Calculated properties

- diplatinum silicide (Pt₂Si) (space group No. 157), substitutional Pb impurity at the Si site (9-fold site), 1 out of 9: HSE density of states N(E) averaged over approximately E_F ± 0.4 eV 0.141 states/eV per atom